First-principles data

Q: What does r2SCAN+rVV10 give for F-43m ZnSe(111)A on P-3m1 Ge2As2Te5(0001)?
A: The work of separation is 0.40 J/m^2, the shortest nearest-neighbour distance across the interface is 2.95 Å and the dipole potential step across the interface is 0.49 eV.

Task: estimate the r2SCAN+rVV10 result for a Chevrel-phase Mo3Te4(11-20)/trigonal SnS2(0001) junction (remark: this method failed a lab check: work of separation).
Answer: work of separation 0.14 J/m^2

Q: What does r2SCAN+rVV10 give for an α-Pa(110)/body-centered tetragonal In(101) junction?
A: The work of separation is 2.26 J/m^2, the shortest nearest-neighbour distance across the interface is 3.32 Å and the Φ(film) − Φ(substrate) is -0.384 eV.

Task: estimate the r2SCAN+rVV10 result for a cubic CoSi2(111)/fcc Au(111) junction, lattice match 2.
Answer: work of separation 2.55 J/m^2, shortest nearest-neighbour distance across the interface 2.37 Å and Φ(film) − Φ(substrate) -0.0953 eV